Calculated properties

compound & space group & functional & result \\
\hline
ZrNiZnAl & P-6m2 & PBEsol+DMFT & largest lasting magnetic moment of any d shell in the paramagnetic regime 0.037 Bohr magnetons; highest instantaneous on-site magnetic moment of the d electrons 0.994 Bohr magnetons; quasiparticle mass renormalisation 1.103 \\
SrGaIrO5 & C2/c & hybrid DFT (HSE06) & highest Ir on-site moment magnitude within atom-centered spheres 0.85 Bohr magnetons; highest O on-site moment magnitude within atom-centered spheres 0.13 Bohr magnetons \\